Calculated properties

r2SCAN run on KNaO (space group P4/nmm), calculated at 300 K finished: median free path (heat carriers) = 1.9 nm, median speed (heat carriers) = 2.5 km/s, median lifetime (heat carriers) = 0.83 ps
r2SCAN run on YSc5In3 (space group P63/mcm) finished: states at the Fermi level = 0.89 per eV per atom
r2SCAN run on In2Mg3Pd (space group Cmmm) finished: absorption of a small sphere in water (400 to 700 nm) = 12 μm²/μm³, absorption of a small sphere in water (700 to 1350 nm) = 1.7 μm²/μm³
HSE06 + spin-orbit coupling run on S3SeSn2 (space group Cm) finished: undoped Seebeck coefficient (900 K) = -500 μV/K
r2SCAN with HSE06 band edges run on HgMg2S3 (space group Fdd2), aluminum at the magnesium position (Al_{Mg}), Wyckoff position 8a at (0, 0, 0), chemical potentials most favourable to the defect (remark: further charges may be stable) finished: formation energy with Fermi level at valence band top (charge +1) = -1.73 eV, formation energy with Fermi level at valence band top (charge -1) = 4.01 eV
HSE06 run on Ba2MgAs2 (space group Cmc21), (100) surface, ending in Ba2MgAs2 over Ba2MgAs2, from the bulk band edges finished: surface ionization energy = 3.73 eV
r2SCAN run on YRh8P2 (space group C2/m) finished: field gradient Vzz (Y) = -3.92 ×10²¹ V/m², field gradient's asymmetry (Y) = 0.39, field gradient Vzz (P) = -2.97 ×10²¹ V/m², field gradient's asymmetry (P) = 0.60
r2SCAN run on Ta3B4 (space group Immm) finished: phonon-limited resistivity at 300 K = 9.7 μΩ cm
r2SCAN+rVV10 run on BaLaCl5 (space group C2/c) finished: electrons per atom (filled shells, Ba 5p) = 6.0, band centre from the valence band top (filled shells, Ba 5p) = -10.96 eV, electrons per atom (filled shells, La 5d) = 1.6, electrons per atom (filled shells, La 4f) = 0.2, band centre from the valence band top (filled shells, La 4f) = -1.31 eV, electrons per atom (filled shells, Cl 3p) = 5.6
r2SCAN run on GaRu2Sc3 (space group P4/mmm) finished: plasma frequency = 5.06 eV, rms Fermi velocity = 5.77 ×10⁵ m/s, resistivity times mean free path = 11.9 ×10⁻¹⁶ Ω m², lowest plasma frequency = 3.77 eV, highest plasma frequency = 5.59 eV, resistivity times mean free path along best axis = 9.97 ×10⁻¹⁶ Ω m²
strained cells' levels (r2SCAN, without spin-orbit coupling) run on half-Heusler BiPdSc (space group F-43m), temperature: 300, bands: hse06, carriers: holes, doping: 19 finished: holes' deformation potential = 1.3 eV
r2SCAN run on Fe4NiPt4 (space group I4/mmm) finished: sizes of spin moments (with spin-orbit coupling, Fe) = 3.23 μB, sizes of spin moments (with spin-orbit coupling, Ni) = 0.87 μB, sizes of spin moments (with spin-orbit coupling, Pt) = 0.42 μB, net spin moment (with spin-orbit coupling) = 14.85 μB per formula unit